Computed values

[r²SCAN+rVV10] AgZnBeAlTe4 (P222, No. 16): volume of the unit cell (8 atoms) = 221.0 Å³, volume per atom = 27.63 Å³
[DFT-HSE06] CdMg7S6Se2 (P3m1, No. 156): volume of the unit cell (16 atoms) = 381.9 Å³
[DFT-r2SCAN] CsPt2Al (I-42d): volume of the unit cell = 437.4 Å³, number of atoms in the cell = 16, volume per atom = 27.34 Å³
[DFT-r2SCAN] ZnCd2O3 (Cc): volume of the unit cell = 350.3 Å³, number of formula units Z = 4, volume per atom = 14.60 Å³
[PET-OMat-S (machine-learned potential)] RuCo5 (P-62m): volume of the unit cell = 67.34 Å³, number of formula units Z = 1, volume per atom = 11.22 Å³
[DFT-PBEsol] Y5InN6 (C2/m, No. 12): volume of the unit cell = 337.3 Å³, number of atoms in the cell = 24, volume per atom = 14.05 Å³
[SevenNet-0 (machine-learned potential)] RuWO4 (I41md): volume of the unit cell = 276.0 Å³, number of formula units Z = 4
[DFT (LDA)] ReTe2 (P-3m1): volume of the unit cell = 72.14 Å³, number of atoms in the cell = 3
[r²SCAN+D3(BJ)] tin(II) oxide (Pmn21, No. 31): volume of the unit cell = 76.71 Å³, number of atoms in the cell = 4, volume per atom = 19.18 Å³
[DFT-r2SCAN] TaMo2WCN3 (P3m1, No. 156): volume of the unit cell (8 atoms) = 82.57 Å³, volume per atom = 10.32 Å³
[DFT-r2SCAN] ScRh3 (P63/mmc, No. 194): volume of the unit cell (Z = 2) = 118.9 Å³
[DFT-HSE06] Tl3Y5O12 (R-3): volume of the unit cell (hexagonal axes, Z = 6) = 1780 Å³
[DFT-PBEsol] TlTe2 (C2/m, No. 12): volume of the unit cell (Z = 4) = 391.1 Å³
[DFT-PBEsol] Ca3Pd4Sn2 (C2/m): volume of the unit cell = 397.6 Å³, number of atoms in the cell = 18
[SevenNet-0 (machine-learned potential)] HfTa2Al4 (I4/mmm): volume of the unit cell (Z = 2) = 249.5 Å³, volume per atom = 17.82 Å³
[DFT-r2SCAN] Sr4Rh2Ga3 (C2/m, No. 12): volume of the unit cell (18 atoms) = 481.7 Å³, volume per atom = 26.76 Å³
[r²SCAN+rVV10] TlScTe2 (P-3m1): volume of the unit cell (4 atoms) = 126.2 Å³, volume per atom = 31.55 Å³
[PET-OMat-S (machine-learned potential)] Zr3WO8 (P-4m2, No. 115): volume of the unit cell = 134.7 Å³, number of formula units Z = 1
[DFT (LDA)] InHF (F-43m): volume of the unit cell (12 atoms) = 159.0 Å³
[DFT-r2SCAN] LiNbIrIn (F-43m, No. 216): volume of the unit cell (16 atoms) = 253.9 Å³
[DFT-PBE] K3RbF2Cl2 (Pm, No. 6): volume of the unit cell = 234.0 Å³, number of formula units Z = 1
[DFT-PBEsol] Li2AgF6 (Cmmm, No. 65): volume of the unit cell = 401.7 Å³, number of atoms in the cell = 36
[DFT (LDA)] Zr2NiAs2 (P63/mmc, No. 194): volume of the unit cell (Z = 2) = 167.8 Å³
[r²SCAN+rVV10] Zr2AsTe2 (R-3m, No. 166): volume of the unit cell (hexagonal axes) = 392.7 Å³, number of atoms in the cell = 15, volume per atom = 26.18 Å³